Calculated properties

1. rhombohedral Hf1 La2 Mg1 O6 (space group R-3, #148), same cell size and shape as MgLa2GeO6: DFT (PBEsol) calculated bandgap energy 4.6 eV
2. monoclinic H2 K1 O3 P1 S1 (space group Cm, #8): HSE06+D3 calculated bandgap energy 6.2 eV
3. tetragonal Ca1 O3 Zr1 (space group P4mm, #99): r2SCAN meta-GGA calculated bandgap energy 4.0 eV
4. monoclinic Fr1 H4 Rh1 (space group C2/c, #15): HSE06 hybrid DFT calculated bandgap energy 2.2 eV
5. monoclinic Hf3 N4 (space group C2/m, #12), -0.75% (001) biaxial strain: HSE06 hybrid DFT calculated bandgap energy 1.9 eV [lab value: unstrained Hf3 N4 (cubic (c-Hf3 N4), I-43d): band gap = 1.8 eV]
6. monoclinic Hf1 O7 Pb1 Si2 (space group C2, #5): HSE06 hybrid DFT calculated bandgap energy 4.9 eV
7. rhombohedral Ag1 C1 N1 O1 (space group R3m, #160), same cell size and shape as NaNCO: HSE06 hybrid DFT calculated bandgap energy 3.2 eV
8. orthorhombic Al3 Co2 Cu3 Ni1 Zn3 (space group Cmm2, #35): r2SCAN+rVV10 calculated bandgap energy 0.0 eV